Simulation summary

At the r²SCAN level, monoclinic ZnAu3Mn (space group P21/m, monoclinic) shows a Mn 3d partial density of states at the Fermi level per eV per Mn atom of 0.30, an Au 5d partial density of states at the Fermi level per eV per Au atom of 0.054 and a Zn 3d partial density of states at the Fermi level per eV per Zn atom of 0.005. According to r²SCAN, HfTiSnC (space group P63mc) has a Hf 5d partial density of states at the Fermi level per eV per Hf atom of 0.47, a Ti 3d partial density of states at the Fermi level per eV per Ti atom of 0.78, a Sn 5s partial density of states at the Fermi level per eV per Sn atom of 0.022, a Sn 5p partial density of states at the Fermi level per eV per Sn atom of 0.21 and a C 2p partial density of states at the Fermi level per eV per C atom of 0.056. According to r²SCAN, orthorhombic SnAgAu2 (space group Pmmn, orthorhombic) has an Au 5d partial density of states at the Fermi level per eV per Au atom of 0.072, an Ag 4d partial density of states at the Fermi level per eV per Ag atom of 0.044, a Sn 5s partial density of states at the Fermi level per eV per Sn atom of 0.10 and a Sn 5p partial density of states at the Fermi level per eV per Sn atom of 0.40. According to r²SCAN, monoclinic Hf4ON (space group P21/c, monoclinic) has a Hf 5d partial density of states at the Fermi level per eV per Hf atom of 0.53, an O 2p partial density of states at the Fermi level per eV per O atom of 0.065 and a N 2p partial density of states at the Fermi level per eV per N atom of 0.092. According to r²SCAN, tetragonal RhRuZr2 (space group P4/mmm, tetragonal) has a Zr 4d partial density of states at the Fermi level per eV per Zr atom of 0.61, a Ru 4d partial density of states at the Fermi level per eV per Ru atom of 0.55 and a Rh 4d partial density of states at the Fermi level per eV per Rh atom of 0.68. At the r²SCAN level, orthorhombic Sn4Y (space group Imma, orthorhombic) shows an Y 4d partial density of states at the Fermi level per eV per Y atom of 0.42, a Sn 5s partial density of states at the Fermi level per eV per Sn atom of 0.069 and a Sn 5p partial density of states at the Fermi level per eV per Sn atom of 0.31. At the r²SCAN level, trigonal Ga2Zn2ScSr (space group P-3m1, trigonal) shows a Sr 4d partial density of states at the Fermi level per eV per Sr atom of 0.53, a Sc 3d partial density of states at the Fermi level per eV per Sc atom of 0.59, a Zn 3d partial density of states at the Fermi level per eV per Zn atom of 0.016, a Ga 4s partial density of states at the Fermi level per eV per Ga atom of 0.015 and a Ga 4p partial density of states at the Fermi level per eV per Ga atom of 0.42. According to r²SCAN, monoclinic NiCo8Fe2 (space group C2/m, monoclinic) has a Fe 3d partial density of states at the Fermi level per eV per Fe atom of 0.45, a Co 3d partial density of states at the Fermi level per eV per Co atom of 0.58 and a Ni 3d partial density of states at the Fermi level per eV per Ni atom of 0.57. At the r²SCAN level, hexagonal Zn6Hf2Sc (space group P6/mmm, hexagonal) shows a Sc 3d partial density of states at the Fermi level per eV per Sc atom of 1.10, a Hf 5d partial density of states at the Fermi level per eV per Hf atom of 1.12 and a Zn 3d partial density of states at the Fermi level per eV per Zn atom of 0.018. According to r²SCAN, tetragonal Au4TiZr3 (space group P4mm, tetragonal) has a Zr 4d partial density of states at the Fermi level per eV per Zr atom of 0.58, a Ti 3d partial density of states at the Fermi level per eV per Ti atom of 0.96 and an Au 5d partial density of states at the Fermi level per eV per Au atom of 0.048. At the r²SCAN level, Ba2Ag7Zn (space group P-4m2) shows a Ba 5d partial density of states at the Fermi level per eV per Ba atom of 0.59, an Ag 4d partial density of states at the Fermi level per eV per Ag atom of 0.029 and a Zn 3d partial density of states at the Fermi level per eV per Zn atom of 0.004. At the r²SCAN level, tetragonal AlZn3Cu4Ca2 (space group P-4m2, tetragonal) shows a Ca 3d partial density of states at the Fermi level per eV per Ca atom of 0.64, a Cu 3d partial density of states at the Fermi level per eV per Cu atom of 0.097, a Zn 3d partial density of states at the Fermi level per eV per Zn atom of 0.009 and an Al 3p partial density of states at the Fermi level per eV per Al atom of 0.85. According to r²SCAN, tetragonal InCuLa2 (space group P4/mmm, tetragonal) has a La 5d partial density of states at the Fermi level per eV per La atom of 1.05, a La 4f partial density of states at the Fermi level per eV per La atom of 0.10, a Cu 3d partial density of states at the Fermi level per eV per Cu atom of 0.14, an In 5s partial density of states at the Fermi level per eV per In atom of 0.047 and an In 5p partial density of states at the Fermi level per eV per In atom of 0.41. At the r²SCAN level, tetragonal HfYSi (space group P4/nmm, tetragonal) shows an Y 4d partial density of states at the Fermi level per eV per Y atom of 0.59, a Hf 5d partial density of states at the Fermi level per eV per Hf atom of 0.85 and a Si 3p partial density of states at the Fermi level per eV per Si atom of 0.18. At the r²SCAN level, orthorhombic Ga4IrRhSr2 (space group Amm2, orthorhombic) shows a Sr 4d partial density of states at the Fermi level per eV per Sr atom of 0.35, a Rh 4d partial density of states at the Fermi level per eV per Rh atom of 0.47, an Ir 5d partial density of states at the Fermi level per eV per Ir atom of 0.52, a Ga 4s partial density of states at the Fermi level per eV per Ga atom of 0.052 and a Ga 4p partial density of states at the Fermi level per eV per Ga atom of 0.41. At the r2SCAN+rVV10 level, rhombohedral Sn4InTe5 (space group R-3m, rhombohedral) shows an In 5s partial density of states at the Fermi level per eV per In atom of 0.58, an In 5p partial density of states at the Fermi level per eV per In atom of 0.057, a Sn 5s partial density of states at the Fermi level per eV per Sn atom of 0.073, a Sn 5p partial density of states at the Fermi level per eV per Sn atom of 0.20, a Te 5s partial density of states at the Fermi level per eV per Te atom of 0.020 and a Te 5p partial density of states at the Fermi level per eV per Te atom of 0.23. According to r²SCAN, DyAgSb2 (space group P4/nmm) has a Dy 5d partial density of states at the Fermi level per eV per Dy atom of 0.22, an Ag 4d partial density of states at the Fermi level per eV per Ag atom of 0.058, a Sb 5s partial density of states at the Fermi level per eV per Sb atom of 0.027 and a Sb 5p partial density of states at the Fermi level per eV per Sb atom of 0.37. At the r²SCAN level, monoclinic Sn3InIr2Sr2 (space group Cm, monoclinic) shows a Sr 4d partial density of states at the Fermi level per eV per Sr atom of 0.35, an Ir 5d partial density of states at the Fermi level per eV per Ir atom of 0.48, an In 5s partial density of states at the Fermi level per eV per In atom of 0.046, an In 5p partial density of states at the Fermi level per eV per In atom of 0.35, a Sn 5s partial density of states at the Fermi level per eV per Sn atom of 0.041 and a Sn 5p partial density of states at the Fermi level per eV per Sn atom of 0.35. According to r2SCAN+rVV10, monoclinic Ag3KPo2 (space group C2/m, monoclinic) has an Ag 4d partial density of states at the Fermi level per eV per Ag atom of 0.004 and a Po 6p partial density of states at the Fermi level per eV per Po atom of 0.035. At the r²SCAN level, Y2Pt3ZnSi4 (space group P-4m2) shows an Y 4d partial density of states at the Fermi level per eV per Y atom of 0.42, a Pt 5d partial density of states at the Fermi level per eV per Pt atom of 0.15, a Zn 3d partial density of states at the Fermi level per eV per Zn atom of 0.013 and a Si 3p partial density of states at the Fermi level per eV per Si atom of 0.23. According to r2SCAN+rVV10, cubic Mn5CuTe8 (space group F-43m, cubic) has a Cu 3d partial density of states at the Fermi level per eV per Cu atom of 0.14, a Mn 3d partial density of states at the Fermi level per eV per Mn atom of 0.17, a Te 5s partial density of states at the Fermi level per eV per Te atom of 0.010 and a Te 5p partial density of states at the Fermi level per eV per Te atom of 0.46. At the r2SCAN+rVV10 level, monoclinic TcHg2F5 (space group C2/m, monoclinic) shows a Hg 5d partial density of states at the Fermi level per eV per Hg atom of 0.010, a Tc 4d partial density of states at the Fermi level per eV per Tc atom of 0.25 and a F 2p partial density of states at the Fermi level per eV per F atom of 0.017. At the r²SCAN level, monoclinic Co3FeLa2 (space group Cm, monoclinic) shows a La 5d partial density of states at the Fermi level per eV per La atom of 0.38, a La 4f partial density of states at the Fermi level per eV per La atom of 0.066, a Fe 3d partial density of states at the Fermi level per eV per Fe atom of 0.53 and a Co 3d partial density of states at the Fermi level per eV per Co atom of 0.54. At the r²SCAN level, tetragonal Ga4La3Ca (space group P4/mmm, tetragonal) shows a Ca 3d partial density of states at the Fermi level per eV per Ca atom of 0.36, a La 5d partial density of states at the Fermi level per eV per La atom of 0.83, a La 4f partial density of states at the Fermi level per eV per La atom of 0.11, a Ga 4s partial density of states at the Fermi level per eV per Ga atom of 0.036 and a Ga 4p partial density of states at the Fermi level per eV per Ga atom of 0.44. According to r²SCAN, LaCu2Ga2 (space group P4/nmm) has a La 5d partial density of states at the Fermi level per eV per La atom of 1.02, a La 4f partial density of states at the Fermi level per eV per La atom of 0.087, a Cu 3d partial density of states at the Fermi level per eV per Cu atom of 0.15, a Ga 4s partial density of states at the Fermi level per eV per Ga atom of 0.042 and a Ga 4p partial density of states at the Fermi level per eV per Ga atom of 0.59. At the r²SCAN level, orthorhombic Ag2Mg9Sr3 (space group Immm, orthorhombic) shows a Sr 4d partial density of states at the Fermi level per eV per Sr atom of 0.99 and an Ag 4d partial density of states at the Fermi level per eV per Ag atom of 0.029. According to r²SCAN, orthorhombic PtPd4Mn5 (space group Pmmm, orthorhombic) has a Mn 3d partial density of states at the Fermi level per eV per Mn atom of 0.050, a Pd 4d partial density of states at the Fermi level per eV per Pd atom of 0.027 and a Pt 5d partial density of states at the Fermi level per eV per Pt atom of 0.035. According to r²SCAN, tetragonal ZnPd4Zr5 (space group P4/mmm, tetragonal) has a Zr 4d partial density of states at the Fermi level per eV per Zr atom of 1.17, a Pd 4d partial density of states at the Fermi level per eV per Pd atom of 0.32 and a Zn 3d partial density of states at the Fermi level per eV per Zn atom of 0.010. According to r2SCAN+rVV10, monoclinic VHSe (space group P21/m, monoclinic) has a V 3d partial density of states at the Fermi level per eV per V atom of 0.36, a H 1s partial density of states at the Fermi level per eV per H atom of 0.006 and a Se 4p partial density of states at the Fermi level per eV per Se atom of 0.057. At the r²SCAN level, orthorhombic InAu14Cu (space group Amm2, orthorhombic) shows a Cu 3d partial density of states at the Fermi level per eV per Cu atom of 0.090, an Au 5d partial density of states at the Fermi level per eV per Au atom of 0.096, an In 5s partial density of states at the Fermi level per eV per In atom of 0.11 and an In 5p partial density of states at the Fermi level per eV per In atom of 0.47. According to r²SCAN, orthorhombic GaMg2La3 (space group Cmmm, orthorhombic) has a La 5d partial density of states at the Fermi level per eV per La atom of 1.39, a La 4f partial density of states at the Fermi level per eV per La atom of 0.13, a Ga 4s partial density of states at the Fermi level per eV per Ga atom of 0.022 and a Ga 4p partial density of states at the Fermi level per eV per Ga atom of 0.54. According to r²SCAN, cubic In4LaCa (space group F-43m, cubic) has a Ca 3d partial density of states at the Fermi level per eV per Ca atom of 0.56, a La 5d partial density of states at the Fermi level per eV per La atom of 1.42, a La 4f partial density of states at the Fermi level per eV per La atom of 0.10, an In 5s partial density of states at the Fermi level per eV per In atom of 0.060 and an In 5p partial density of states at the Fermi level per eV per In atom of 0.42.